DFT results

We ran r2SCAN meta-GGA on rhombohedral Au₂Ni₇La₃ (R-3m, #166) and found that its number of electrons in occupied 5d states per Au atom is 9.5 and its gold 5d band centre (filled states only, Fermi level at zero) is -5.35 eV.